Compound	Space group	Theory	Remark	Result
HfTi₂Pd₄As₄	Pm, #6	HSE06 with spin–orbit coupling	-	undoped Seebeck coefficient (300 K) 3 μV/K; undoped Seebeck coefficient (600 K) 4 μV/K; undoped Seebeck coefficient (900 K) 10 μV/K
Hg3O2Cl2	P21/c	r²SCAN with spin–orbit coupling	The undoped crystal's own electrons and holes change the coefficient by 10 μV/K or more up to 10¹⁹ per cm³ at 600 K and up to 10²⁰ at 900 K, and the second set's often at heavier doping and lower temperature too. Those values, of which some even have their sign reversed, hang on the gap, and on giving electrons and holes the same relaxation time. r2SCAN usually makes a gap too narrow. HSE06 gives these bands a gap of 1.29 eV	undoped Seebeck coefficient (third, 300 K) -559 μV/K; undoped Seebeck coefficient (third, 600 K) -295 μV/K; undoped Seebeck coefficient (third, 900 K) -218 μV/K
Ca₂MgBiSb	Cmc2₁, #36	r²SCAN with spin–orbit coupling	The undoped crystal's own electrons and holes change the coefficient by 10 μV/K or more up to 10¹⁹ per cm³ at 600 K and up to 10¹⁹ at 900 K, and the second set's often at heavier doping and lower temperature too. Those values hang on the gap, and on giving electrons and holes the same relaxation time. r2SCAN usually makes a gap too narrow. HSE06 gives these bands a gap of 0.35 eV	undoped Seebeck coefficient (a, 300 K) -395 μV/K; undoped Seebeck coefficient (a, 600 K) -263 μV/K; undoped Seebeck coefficient (a, 900 K) -208 μV/K; undoped Seebeck coefficient (b, 300 K) 279 μV/K; undoped Seebeck coefficient (b, 600 K) 160 μV/K; undoped Seebeck coefficient (b, 900 K) 134 μV/K
cubic perovskite CsYbF3	Pm-3m	r²SCAN with spin–orbit coupling	The undoped crystal's own electrons and holes change the coefficient by 10 μV/K or more up to 10²¹ per cm³ at 300 K, up to 10²¹ at 600 K and up to 10²¹ at 900 K, and the second set's often at heavier doping and lower temperature too. Those values, of which some even have their sign reversed, hang on the gap, and on giving electrons and holes the same relaxation time. r2SCAN can close a real gap. HSE06 gives these bands a gap of 1.18 eV; The holes are so heavy that they may hop rather than move in bands, which the calculation assumes	undoped Seebeck coefficient (300 K) -40 μV/K; undoped Seebeck coefficient (600 K) -35 μV/K; undoped Seebeck coefficient (900 K) -41 μV/K
ordered CuInTe₁.₅S₀.₅	C2, #5	r²SCAN with spin–orbit coupling	The undoped crystal's own electrons and holes change the coefficient by 10 μV/K or more up to 10¹⁸ per cm³ at 600 K and up to 10¹⁹ at 900 K, and the second set's often at heavier doping and lower temperature too. Those values, of which some even have their sign reversed, hang on the gap, and on giving electrons and holes the same relaxation time. r2SCAN usually makes a gap too narrow. HSE06 gives these bands a gap of 0.85 eV	undoped Seebeck coefficient (300 K) -430 μV/K; undoped Seebeck coefficient (600 K) -215 μV/K; undoped Seebeck coefficient (900 K) -154 μV/K
delafossite CuTaN2	R-3m	HSE06 with spin–orbit coupling	-	undoped Seebeck coefficient (a, 900 K) -117 μV/K; undoped Seebeck coefficient (c, 900 K) -128 μV/K
InSeF	C2/m, #12	r²SCAN with spin–orbit coupling	-	undoped Seebeck coefficient (best conducting, 900 K) 124 μV/K; undoped Seebeck coefficient (second, 900 K) -824 μV/K; undoped Seebeck coefficient (third, 900 K) -726 μV/K
CuHg₂AlTe₄	Pmn2₁, #31	HSE06 with spin–orbit coupling	-	undoped Seebeck coefficient (600 K) -507 μV/K; undoped Seebeck coefficient (900 K) -345 μV/K
Ba4SrSn5O15	P4/mmm	r²SCAN with spin–orbit coupling	-	undoped Seebeck coefficient (a, 900 K) -742 μV/K
NaCl-type scandium antimonide	-	r²SCAN with spin–orbit coupling	The undoped crystal's own electrons and holes change the coefficient by 10 μV/K or more up to 10²¹ per cm³ at 300 K, up to 10²¹ at 600 K and up to 10²¹ at 900 K, and the second set's often at heavier doping and lower temperature too. Those values, of which some even have their sign reversed, hang on the overlap, and on giving electrons and holes the same relaxation time. r2SCAN can close a real gap. HSE06 gives these bands no gap	undoped Seebeck coefficient (300 K) -5 μV/K; undoped Seebeck coefficient (600 K) -10 μV/K; undoped Seebeck coefficient (900 K) -14 μV/K
LaIrGe₃	I4mm, #107	HSE06 with spin–orbit coupling	-	undoped Seebeck coefficient (a, 300 K) -1 μV/K; undoped Seebeck coefficient (a, 600 K) -2 μV/K; undoped Seebeck coefficient (a, 900 K) -4 μV/K; undoped Seebeck coefficient (c, 300 K) 4 μV/K; undoped Seebeck coefficient (c, 600 K) 8 μV/K; undoped Seebeck coefficient (c, 900 K) 12 μV/K
SrAg₂GeSe₂S₂	C2, #5	HSE06 with spin–orbit coupling	-	undoped Seebeck coefficient (best conducting, 600 K) -261 μV/K; undoped Seebeck coefficient (best conducting, 900 K) -150 μV/K; undoped Seebeck coefficient (second, 600 K) -47 μV/K; undoped Seebeck coefficient (second, 900 K) 6 μV/K; undoped Seebeck coefficient (third, 600 K) -377 μV/K; undoped Seebeck coefficient (third, 900 K) -272 μV/K
Na₂YbCdSb₂	Pmc2₁, #26	r²SCAN with spin–orbit coupling	The undoped crystal's own electrons and holes change the coefficient by 10 μV/K or more up to 10²¹ per cm³ at 300 K, up to 10²¹ at 600 K and up to 10²¹ at 900 K, and the second set's often at heavier doping and lower temperature too. Those values, of which some even have their sign reversed, hang on the overlap, and on giving electrons and holes the same relaxation time. r2SCAN can close a real gap. HSE06 gives these bands a gap of 0.68 eV; The holes are so heavy that they may hop rather than move in bands, which the calculation assumes	undoped Seebeck coefficient (c, 300 K) -120 μV/K; undoped Seebeck coefficient (c, 600 K) -109 μV/K; undoped Seebeck coefficient (c, 900 K) -101 μV/K
Ti2Sn	P63/mmc	r²SCAN with spin–orbit coupling	The undoped crystal's own electrons and holes change the coefficient by 10 μV/K or more up to 10²¹ per cm³ at 300 K, up to 10²¹ at 600 K and up to 10²¹ at 900 K, and the second set's often at heavier doping and lower temperature too. Those values hang on the overlap, and on giving electrons and holes the same relaxation time. HSE06 gives these bands no gap	undoped Seebeck coefficient (300 K) 16 μV/K; undoped Seebeck coefficient (600 K) 8 μV/K; undoped Seebeck coefficient (900 K) 8 μV/K
Ca₃Al₂Ge₂	Immm, #71	r²SCAN with spin–orbit coupling	The undoped crystal's own electrons and holes change the coefficient by 10 μV/K or more up to 10²¹ per cm³ at 300 K, up to 10²¹ at 600 K and up to 10²¹ at 900 K, and the second set's often at heavier doping and lower temperature too. Those values, of which some even have their sign reversed, hang on the overlap, and on giving electrons and holes the same relaxation time. r2SCAN can close a real gap. HSE06 gives these bands no gap	undoped Seebeck coefficient (a, 300 K) -5 μV/K; undoped Seebeck coefficient (a, 600 K) -11 μV/K; undoped Seebeck coefficient (a, 900 K) -17 μV/K; undoped Seebeck coefficient (b, 300 K) 4 μV/K; undoped Seebeck coefficient (b, 600 K) 9 μV/K; undoped Seebeck coefficient (b, 900 K) 12 μV/K
ordered Ga₀.₈Al₀.₂Sb	R3m, #160	r²SCAN with spin–orbit coupling	The undoped crystal's own electrons and holes change the coefficient by 10 μV/K or more up to 10¹⁸ per cm³ at 600 K and up to 10¹⁹ at 900 K, and the second set's often at heavier doping and lower temperature too. Those values, of which some even have their sign reversed, hang on the gap, and on giving electrons and holes the same relaxation time. r2SCAN usually makes a gap too narrow. HSE06 gives these bands a gap of 0.76 eV	undoped Seebeck coefficient (300 K) -502 μV/K; undoped Seebeck coefficient (600 K) -269 μV/K; undoped Seebeck coefficient (900 K) -213 μV/K
PrCuSn	P6₃/mmc, #194	r²SCAN with spin–orbit coupling	The undoped crystal's own electrons and holes change the coefficient by 10 μV/K or more up to 10²¹ per cm³ at 300 K, up to 10²¹ at 600 K and up to 10²¹ at 900 K, and the second set's often at heavier doping and lower temperature too. Those values, of which some even have their sign reversed, hang on the overlap, and on giving electrons and holes the same relaxation time. r2SCAN can close a real gap. In the DFT code and without spin-orbit coupling, HSE06 gives these bands no gap	undoped Seebeck coefficient (a, 300 K) -8 μV/K; undoped Seebeck coefficient (a, 600 K) -17 μV/K; undoped Seebeck coefficient (a, 900 K) -22 μV/K; undoped Seebeck coefficient (c, 300 K) 10 μV/K; undoped Seebeck coefficient (c, 600 K) 2 μV/K; undoped Seebeck coefficient (c, 900 K) -16 μV/K
As₂SeS₂	P2₁/c, #14	HSE06 with spin–orbit coupling	-	undoped Seebeck coefficient (best conducting, 900 K) -667 μV/K
CaAuScSe₃	P2₁/m, #11	r²SCAN with spin–orbit coupling	The undoped crystal's own electrons and holes change the coefficient by 10 μV/K or more up to 10¹⁹ per cm³ at 300 K, up to 10²⁰ at 600 K and up to 10²⁰ at 900 K, and the second set's often at heavier doping and lower temperature too. Those values hang on the gap, and on giving electrons and holes the same relaxation time. r2SCAN usually makes a gap too narrow. HSE06 gives these bands a gap of 0.18 eV	undoped Seebeck coefficient (best conducting, 300 K) 72 μV/K; undoped Seebeck coefficient (best conducting, 600 K) 69 μV/K; undoped Seebeck coefficient (best conducting, 900 K) 61 μV/K; undoped Seebeck coefficient (second, 300 K) -22 μV/K; undoped Seebeck coefficient (second, 600 K) -56 μV/K; undoped Seebeck coefficient (second, 900 K) -71 μV/K
Sb₃AsS₆	Pmc2₁, #26	r²SCAN with spin–orbit coupling	The undoped crystal's own electrons and holes change the coefficient by 10 μV/K or more up to 10¹⁸ per cm³ at 900 K, and the second set's often at heavier doping and lower temperature too. Those values hang on the gap, and on giving electrons and holes the same relaxation time. r2SCAN usually makes a gap too narrow. HSE06 gives these bands a gap of 1.42 eV	undoped Seebeck coefficient (a, 600 K) -630 μV/K; undoped Seebeck coefficient (a, 900 K) -431 μV/K; undoped Seebeck coefficient (b, 600 K) -342 μV/K; undoped Seebeck coefficient (b, 900 K) -186 μV/K; undoped Seebeck coefficient (c, 900 K) -144 μV/K
BiAuSeS	R3m, #160	r²SCAN with spin–orbit coupling	The undoped crystal's own electrons and holes change the coefficient by 10 μV/K or more up to 10¹⁹ per cm³ at 600 K and up to 10²⁰ at 900 K, and the second set's often at heavier doping and lower temperature too. Those values, of which some even have their sign reversed, hang on the gap, and on giving electrons and holes the same relaxation time. r2SCAN usually makes a gap too narrow. HSE06 gives these bands a gap of 0.71 eV	undoped Seebeck coefficient (300 K) -242 μV/K; undoped Seebeck coefficient (600 K) -89 μV/K; undoped Seebeck coefficient (900 K) -36 μV/K
Rh₂WO₆	P4₂/mnm, #136	HSE06 with spin–orbit coupling	-	undoped Seebeck coefficient (a, 900 K) -476 μV/K; undoped Seebeck coefficient (c, 900 K) -321 μV/K
molybdenum trioxide (MoO₃)	P4/nmm, #129	r²SCAN with spin–orbit coupling	The undoped crystal's own electrons and holes change the coefficient by 10 μV/K or more up to 10²⁰ per cm³ at 300 K, up to 10²⁰ at 600 K and up to 10²¹ at 900 K, and the second set's often at heavier doping and lower temperature too. Those values, of which some even have their sign reversed, hang on the gap, and on giving electrons and holes the same relaxation time. r2SCAN usually makes a gap too narrow. HSE06 gives these bands a gap of 0.82 eV	undoped Seebeck coefficient (a, 300 K) -190 μV/K; undoped Seebeck coefficient (a, 600 K) -123 μV/K; undoped Seebeck coefficient (a, 900 K) -100 μV/K; undoped Seebeck coefficient (c, 300 K) 24 μV/K; undoped Seebeck coefficient (c, 600 K) 131 μV/K; undoped Seebeck coefficient (c, 900 K) 350 μV/K
YScO2Te	P21/m	r²SCAN with spin–orbit coupling	-	undoped Seebeck coefficient (900 K) 216 μV/K
LaCuMgSe₃	P2₁/m, #11	HSE06 with spin–orbit coupling	-	undoped Seebeck coefficient (900 K) -371 μV/K
silver metagermanate (Ag₂GeO₃)	P2₁2₁2₁, #19	r²SCAN with spin–orbit coupling	The undoped crystal's own electrons and holes change the coefficient by 10 μV/K or more up to 10¹⁹ per cm³ at 600 K and up to 10²⁰ at 900 K, and the second set's often at heavier doping and lower temperature too. Those values, of which some even have their sign reversed, hang on the gap, and on giving electrons and holes the same relaxation time. r2SCAN usually makes a gap too narrow. HSE06 gives these bands a gap of 1.29 eV	undoped Seebeck coefficient (c, 600 K) -371 μV/K; undoped Seebeck coefficient (c, 900 K) -279 μV/K
In4P6N12S	Cm	HSE06 with spin–orbit coupling	-	undoped Seebeck coefficient (best conducting, 900 K) -6 μV/K; undoped Seebeck coefficient (second, 900 K) 154 μV/K; undoped Seebeck coefficient (third, 900 K) -543 μV/K
Y₄TiO₄Se₄	C2/m, #12	r²SCAN with spin–orbit coupling	The undoped crystal's own electrons and holes change the coefficient by 10 μV/K or more up to 10¹⁸ per cm³ at 600 K and up to 10²⁰ at 900 K, and the second set's often at heavier doping and lower temperature too. Those values, of which some even have their sign reversed, hang on the gap, and on giving electrons and holes the same relaxation time. r2SCAN usually makes a gap too narrow. HSE06 gives these bands a gap of 1.18 eV	undoped Seebeck coefficient (best conducting, 600 K) -302 μV/K; undoped Seebeck coefficient (best conducting, 900 K) -254 μV/K; undoped Seebeck coefficient (second, 600 K) 504 μV/K; undoped Seebeck coefficient (second, 900 K) 418 μV/K; undoped Seebeck coefficient (third, 600 K) 547 μV/K
anti-Ruddlesden-Popper Sr₄P₂O	-	r²SCAN with spin–orbit coupling	-	undoped Seebeck coefficient (900 K) -519 μV/K
TiNiGe	Pnma	HSE06 with spin–orbit coupling	-	undoped Seebeck coefficient (300 K) -33 μV/K; undoped Seebeck coefficient (600 K) -24 μV/K; undoped Seebeck coefficient (900 K) -22 μV/K
BiInSe₃	R3m, #160	r²SCAN with spin–orbit coupling	The undoped crystal's own electrons and holes change the coefficient by 10 μV/K or more up to 10¹⁸ per cm³ at 600 K and up to 10¹⁹ at 900 K, and the second set's often at heavier doping and lower temperature too. Those values hang on the gap, and on giving electrons and holes the same relaxation time. r2SCAN usually makes a gap too narrow. HSE06 gives these bands a gap of 0.64 eV	undoped Seebeck coefficient (a, 600 K) -118 μV/K; undoped Seebeck coefficient (a, 900 K) -106 μV/K; undoped Seebeck coefficient (c, 300 K) 175 μV/K; undoped Seebeck coefficient (c, 600 K) 160 μV/K; undoped Seebeck coefficient (c, 900 K) 137 μV/K
TeSe₂	P3̄m1, #164	HSE06 with spin–orbit coupling	-	undoped Seebeck coefficient (300 K) -98 μV/K; undoped Seebeck coefficient (600 K) -21 μV/K; undoped Seebeck coefficient (900 K) 0 μV/K